Simulation summary

r²SCAN predicts that La2CdO2 (I4/mmm) has a cell volume of 229.7 Å³ and a number of atoms in the cell of 10.
LDA gives AuInSe2 (I-42d) a cell volume of 433.6 Å³ and a number of formula units Z of 4.
PET-OMat-S (machine-learned potential) gives Au4BC (P4/mmm) a cell volume of 92.32 Å³ and a number of formula units Z of 1.
PBEsol gives Sr3CuMoO6 (C2/c) a cell volume (44 atoms) of 619.6 Å³ and a volume per atom of 14.08 Å³.
r²SCAN+rVV10 gives KAgZnSe2 (Cmme) a cell volume of 521.6 Å³ and a number of formula units Z of 4.
TM gives Fe2CoIr6 (P-31m) a cell volume of 119.3 Å³ and a number of formula units Z of 1.
LDA predicts that InAl3P2As2 (Cmm2) has a cell volume of 356.0 Å³, a number of atoms in the cell of 16 and a volume per atom of 22.25 Å³.
PBEsol gives AgCd7 (P-6m2) a cell volume (8 atoms) of 158.8 Å³.